Calculated properties

| Formula | Symmetry | Theory | Result |
|---|---|---|---|
| SnAlPd$_{2}$Sr | P4/nmm | r²SCAN | interband ε$_{2}$ at 3 eV 5.5; interband ε$_{2}$ at 5 eV 5.7 |
| Ti$_{3}$HfC$_{2}$Sb$_{2}$ | P3m1 | r²SCAN | interband ε$_{2}$ at 3 eV 12; interband ε$_{2}$ at 5 eV 12 |
| Bi$_{4}$Pt$_{3}$ | C2/m | r²SCAN | interband ε$_{2}$ at 3 eV 12; interband ε$_{2}$ at 5 eV 6.6 |
| SnPd$_{4}$Te$_{5}$ | C2/m | r2SCAN+rVV10 | interband ε$_{2}$ at 3 eV 9.7; interband ε$_{2}$ at 5 eV 6.2 |
| La2Pt2SbP | P3m1 | r²SCAN | interband ε$_{2}$ at 3 eV 12; interband ε$_{2}$ at 5 eV 7.3 |
| ordered In$_{0.5}$Al$_{0.5}$O | R-3m | r²SCAN | interband ε$_{2}$ at 0.5 eV 10; interband ε$_{2}$ at 0.75 eV 7.4; interband ε$_{2}$ at 1 eV 6.2; interband ε$_{2}$ at 1.25 eV 5.7; interband ε$_{2}$ at 1.5 eV 5.7; interband ε$_{2}$ at 2 eV 6.5 |
| DyIr3B2 | P6/mmm | r²SCAN | interband ε$_{2}$ at 0.5 eV 53; interband ε$_{2}$ at 0.75 eV 42; interband ε$_{2}$ at 1 eV 24; interband ε$_{2}$ at 1.25 eV 21; interband ε$_{2}$ at 1.5 eV 19; interband ε$_{2}$ at 2 eV 18 |
| PdRh$_{4}$Y$_{5}$ | P4/mmm | r²SCAN | interband ε$_{2}$ at 3 eV 8.4; interband ε$_{2}$ at 5 eV 8.6 |
| ZnCuTe$_{2}$ | I-42d | r2SCAN+rVV10 | interband ε$_{2}$ at 0.5 eV 14; interband ε$_{2}$ at 0.75 eV 22; interband ε$_{2}$ at 1 eV 8.0; interband ε$_{2}$ at 1.25 eV 3.8; interband ε$_{2}$ at 1.5 eV 1.9; interband ε$_{2}$ at 2 eV 0.72 |
| Zn$_{2}$YLaGe$_{2}$ | P6$_{3}$/mmc | r²SCAN | interband ε$_{2}$ at 0.5 eV 13; interband ε$_{2}$ at 0.75 eV 44; interband ε$_{2}$ at 1 eV 13; interband ε$_{2}$ at 1.25 eV 11; interband ε$_{2}$ at 1.5 eV 20; interband ε$_{2}$ at 2 eV 24 |
| ZrAl$_{2}$Sr$_{3}$O$_{9}$ | P-3m1 | r²SCAN | interband ε$_{2}$ at 3 eV 0.30; interband ε$_{2}$ at 5 eV 0.01 |
| RhScSr$_{2}$O$_{6}$ | Fm-3m | r²SCAN | interband ε$_{2}$ at 0.5 eV 1.8; interband ε$_{2}$ at 0.75 eV 0.35; interband ε$_{2}$ at 1 eV 0.34; interband ε$_{2}$ at 1.25 eV 1.1; interband ε$_{2}$ at 1.5 eV 2.7; interband ε$_{2}$ at 2 eV 3.7 |
| Al$_{7}$Zr | Fm-3m | r²SCAN | interband ε$_{2}$ at 3 eV 18; interband ε$_{2}$ at 5 eV 7.3 |
| Ni2S | Cmc21 | r²SCAN | interband ε$_{2}$ at 3 eV 14; interband ε$_{2}$ at 5 eV 4.8 |
| Cs3Ag2CdCl9 | P-3m1 | r2SCAN+rVV10 | interband ε$_{2}$ at 0.5 eV 18; interband ε$_{2}$ at 0.75 eV 13; interband ε$_{2}$ at 1 eV 4.8; interband ε$_{2}$ at 1.25 eV 2.6; interband ε$_{2}$ at 1.5 eV 1.9; interband ε$_{2}$ at 2 eV 1.1 |
| AlPdTi$_{2}$ | P4/mmm | r²SCAN | interband ε$_{2}$ at 0.5 eV 81; interband ε$_{2}$ at 0.75 eV 48; interband ε$_{2}$ at 1 eV 31; interband ε$_{2}$ at 1.25 eV 23; interband ε$_{2}$ at 1.5 eV 20; interband ε$_{2}$ at 2 eV 16 |